DFT results

AgNa4Cl5 (I4/m)
functional: r²SCAN+rVV10
atomic volume: 21.4 Å3/atom